Crystal & Space group & System & Functional & Maximum distance from Te to its first-shell neighbors [Å] & Average transverse strain [%] \\
\hline
monoclinic Hf$_{4}$S$_{5}$Te$_{3}$ & #6 & -0.8% uniaxial strain along [100] & r²SCAN+D3(BJ) & 2.893 & 0.150 \\